Calculated properties

Pu3Na3TeS8 (space group R-3m) / DFT (r2SCAN) / computed smallest direct gap: 0.78 eV / bandgap calculated with spin–orbit coupling (SOC): 0.63 eV